Simulation summary

Q: What does r2SCAN give for CuPt3Sr2Si4 (P-4m2)?
A: The convex hull distance ΔE_hull is 21 meV per atom, the cohesive energy is 5.15 eV atom⁻¹, the electronic DOS g(E_F) is 0.41 per eV per atom, the unrenormalised electronic heat capacity coefficient is 9.6 mJ/(mol K²), the calculated density is 8.58 g/cm3 and the SOC-corrected formation energy is -0.828 eV atom⁻¹.

Q: What does r2SCAN give for Ga2CuPt2MnTi2 (P-4m2)?
A: The convex hull distance ΔE_hull is 79 meV per atom, the cohesive energy is 4.82 eV atom⁻¹, the electronic DOS g(E_F) is 0.47 per eV per atom, the unrenormalised electronic heat capacity coefficient is 8.80 mJ/(mol K²), the calculated density is 10.65 g/cm3 and the SOC-corrected formation energy is -0.620 eV atom⁻¹.

Task: estimate the r2SCAN result for MoPd3Pt3 (P63/m).
Answer: convex hull distance ΔE_hull 0.0 meV per atom, cohesive energy 5.20 eV atom⁻¹, electronic DOS g(E_F) 0.65 per eV per atom, unrenormalised electronic heat capacity coefficient 10.71 mJ/(mol K²), calculated density 15.77 g/cm3 and SOC-corrected formation energy -0.195 eV atom⁻¹

Q: What does r2SCAN give for TiV2Co (Immm)?
A: The convex hull distance ΔE_hull is 71 meV per atom, the cohesive energy is 4.82 eV atom⁻¹, the electronic DOS g(E_F) is 0.89 per eV per atom, the unrenormalised electronic heat capacity coefficient is 8.40 mJ/(mol K²) and the calculated density is 6.53 g/cm3.